Calculated properties

| Compound | Space group | Functional | RPA cohesive energy [eV atom⁻¹] |
|---|---|---|---|
| intermetallic TiCu₄Al | Cmmm, No. 65 | the RPA on formation and cohesion (on r2SCAN's orbitals) | 3.67 |